Simulation summary

copper aluminate spinel by revPBE+D3 => volume of the conventional unit cell 532.0 Å³, number of atoms in the cell 56
C6H2F4O2 (space group P2_1/c, monoclinic) by r2SCAN+D3(BJ) => volume of the unit cell (Z = 2) 290.9 Å³, volume per atom 10.39 Å³